DFT results

Crystal	Space group	Theory	Formation energy [eV/atom]
Nb4FeBe	P4/mcc	r2SCAN	0.00
NaGe2	P-3m1	PBEsol	-0.03
Cs6KO2Br	P-6m2	r2SCAN	-1.03
Ca4Ga3Si5	Fmm2	r2SCAN	-0.48